Simulation summary

crystal, space group, theory, unit cell volume [Å³], number of atoms in the cell
Rb₂NaRhI₆, "P-3m1, trigonal", r2SCAN+D3(BJ), 399.7, 10